First-principles data

Crystal	Space group	Case	Method	Remark	Result
orthorhombic InScTe3	Cmc21, no. 36	interstitial H, in the growth that favours it most	r2SCAN+rVV10 with HSE06 band edges	-	formation energy (charge +1, Fermi level at VBM) 0.90 eV; formation energy (charge -1, Fermi level at VBM) 2.54 eV
rhombohedral CrMnK3O8	R3m, no. 160	Mn-on-Cr antisite, in equilibrium with the phases into which the crystal would decompose	r2SCAN with HSE06 band edges	further charges may be stable	formation energy (charge +1, Fermi level at VBM) -1.51 eV
tetragonal CuCaN	P42/mmc, no. 131	substitutional Li on the Ca site, in the growth that favours it most	r2SCAN with HSE06 band edges	-	formation energy (charge 0, Fermi level at VBM) 2.52 eV; formation energy (charge -1, Fermi level at VBM) 2.60 eV
inverse spinel magnesium orthostannate	Imma, no. 74	Mg-site vacancy, site 4c at 0.25 0.25 0.25, in the growth that favours it most	r2SCAN with HSE06 band edges	-	formation energy (charge +2, Fermi level at VBM) 4.04 eV; formation energy (charge 0, Fermi level at VBM) 4.92 eV; formation energy (charge -1, Fermi level at VBM) 5.79 eV; formation energy (charge -2, Fermi level at VBM) 8.50 eV
Mg2GeSe4	Pnma	interstitial Ge, in the growth that favours it most	r2SCAN with HSE06 band edges	further charges may be stable	formation energy (charge +4, Fermi level at VBM) -0.85 eV; formation energy (charge +3, Fermi level at VBM) -0.40 eV; formation energy (charge +2, Fermi level at VBM) -0.40 eV; formation energy (charge +1, Fermi level at VBM) 1.14 eV; formation energy (charge 0, Fermi level at VBM) 2.69 eV; formation energy (charge -1, Fermi level at VBM) 4.55 eV
trigonal ordered Rb0.5Na0.5ZnP	P-3m1, no. 164	substitutional Li on the Zn site, in the growth that favours it most	r2SCAN with HSE06 band edges	further charges may be stable	formation energy (charge -1, Fermi level at VBM) 1.32 eV
hexagonal yttrium scandate (YScO3)	P63cm, no. 185	native Sc interstitial, in the growth that favours it most	r2SCAN with HSE06 band edges	-	formation energy (charge +3, Fermi level at VBM) -8.52 eV
triclinic WSrON2	P1, no. 1	substitutional F on the O site, site 1a at 0.49 0.0 0.04, in equilibrium with the phases into which the crystal would decompose	r2SCAN with HSE06 band edges	further charges may be stable	formation energy (charge +1, Fermi level at VBM) -0.98 eV; formation energy (charge -1, Fermi level at VBM) 1.64 eV